1. BaPd3Au2 (P6/mmm): DFT-r2SCAN root mean square Fermi velocity 4.89 10⁵ m/s, a-axis plasma frequency 2.88 eV, b-axis plasma frequency 2.88 eV, ωp,c 4.94 eV
2. Lu2ReIr3 (P63/mmc): DFT-r2SCAN root mean square Fermi velocity 3.47 10⁵ m/s, a-axis plasma frequency 2.69 eV, b-axis plasma frequency 2.69 eV, ωp,c 6.16 eV